Simulation summary

ZnTiSn(PO₄)₃ in R3c, #161 by r²SCAN+U shifted to the HSE06 gap → refractive index at 589 nm (E ⊥ c) 1.71, refractive index n in the crystallographic c direction at λ = 589 nm 1.74
barium tin niobium oxide (Ba₆SnNb₄O₁₈) in R3̄m, #166, electron carriers by r²SCAN + spin-orbit coupling → 600 K Seebeck coefficient when doped to 1e+18 carriers per cubic centimeter -816 μV K⁻¹, 600 K Seebeck coefficient when doped to 1e+19 carriers per cubic centimeter -617 μV K⁻¹, 600 K Seebeck coefficient when doped to 1e+20 carriers per cubic centimeter -419 μV K⁻¹, 600 K Seebeck coefficient when doped to 1e+21 carriers per cubic centimeter -221 μV K⁻¹
BaIn6Sn2 in P4/mmm by r²SCAN → total DOS at the Fermi energy calculated with SOC 0.44 per eV per atom
In2Ga2Al3N7 in R3m by GGA-PBEsol → min. optical phonon freq. at Γ (imag. as negative) 53.10 cm^-1
iron titanium sulfide (FeTi₄S₈) in C2/m, #12 by r²SCAN → mass density 3.57 g/cc, energy above the convex hull of competing phases -4 meV per atom, E_coh 5.04 eV/atom, density of states at the Fermi energy 0.44 per eV per atom
europium selenide (EuSe₂) in I4/mcm, #140 by HSE06+D3 → local spin moment on Eu 6.90 Bohr magnetons
tantalum oxide (Ta₄O₅) in I4₁/amd, #141 by r²SCAN → bulk modulus B 243 GPa
Cs3LiCr2Cl9 in C2/m by r²SCAN+U+rVV10 → formation energy -1.89 eV/atom